DFT results

Pd1 Sn3 Sr1 [I4mm]
functional: PET-OMat-S (machine-learned potential)
unit cell volume (Z = 2): 270.8 Å³

PdAu2Sn4 [R-3m]
functional: optB88-vdW
volume of the unit cell (hexagonal axes): 521.0 Å³
number of formula units Z: 3
volume per atom: 24.81 Å³

O4 Si1 Zr1 [Imm2]
functional: PET-OMat-S (machine-learned potential)
unit cell volume: 583.0 Å³
number of atoms in the cell: 24

Co1 In1 Zn1 Zr1 [F$\bar{4}$3m]
functional: SevenNet-l3i5 (machine-learned potential)
conventional cell volume (16 atoms): 263.5 Å³
volume per atom: 16.47 Å³